Computed values

| Crystal | Space group | Theory | Result |
|---|---|---|---|
| MnNi2Zn2 | C2/m | r2SCAN | mean Bader charge (Mn) 0.60 e; mean Bader charge (Ni) -0.37 e; mean Bader charge (Zn) 0.07 e |
| KAmS2 | R-3m | r2SCAN+rVV10 | mean Bader charge (K) 0.80 e; mean Bader charge (Am) 1.75 e; mean Bader charge (S) -1.27 e |
| EuZn2Sb2 | P-3m1 | r2SCAN+rVV10 | mean Bader charge (Eu) 1.33 e; mean Bader charge (Zn) 0.35 e; mean Bader charge (Sb) -1.02 e |
| La3Ru2In3 | C2/m | r2SCAN | mean Bader charge (La) 1.22 e; mean Bader charge (Ru) -1.06 e; mean Bader charge (In) -0.52 e |
| HfRuRhZn | Pmmm | r2SCAN | mean Bader charge (Hf) 1.65 e; mean Bader charge (Ru) -0.89 e; mean Bader charge (Rh) -0.99 e; mean Bader charge (Zn) 0.22 e |
| LaTaN2 | Pnma | r2SCAN | mean Bader charge (La) 1.58 e; mean Bader charge (Ta) 1.96 e; mean Bader charge (N) -1.77 e |
| FrY(BH4)4 | I4_1/a | r2SCAN | mean Bader charge (Fr) 0.92 e; mean Bader charge (Y) 2.10 e; mean Bader charge (B) 1.77 e; mean Bader charge (H) -0.63 e |
| ZrNbAl4 | F-43m | r2SCAN | mean Bader charge (Zr) 1.11 e; mean Bader charge (Nb) 0.17 e; mean Bader charge (Al) -0.32 e |